We ran r2SCAN meta-GGA on LiCaAs in Pnma and found that its cell volume is 245.6 Å³ and its number of formula units Z is 4. When ZnNiOS in P63mc is calculated with r2SCAN meta-GGA, the cell volume (Z = 2) is 109.4 Å³. When Tl2Cu3GaSe4 in C222 is calculated with r2SCAN+rVV10, the cell volume is 431.4 Å³ and the number of atoms in the cell is 20. When Y6AlSe4 in Cmcm is calculated with r2SCAN+rVV10, the cell volume (44 atoms) is 1105 Å³. We ran PET-OMat-S (machine-learned potential) on InIr₇ in Fm3̄m and found that its cell volume is 482.6 Å³, its number of formula units Z is 4 and its volume per atom is 15.08 Å³. We ran MACE-MPA-0 (machine-learned potential) on InNi₂Sn in Fm3̄m and found that its cell volume (Z = 4) is 253.6 Å³. When Al₂In₃P₃Sb₂ in R3m is calculated with HISS, the cell volume (hexagonal axes) is 797.2 Å³ and the number of atoms in the cell is 30. When HfN₅Ta₂Ti₂ in R3̄m is calculated with BEEF-vdW, the cell volume (hexagonal axes) is 316.0 Å³, the number of atoms in the cell is 30 and the volume per atom is 10.53 Å³.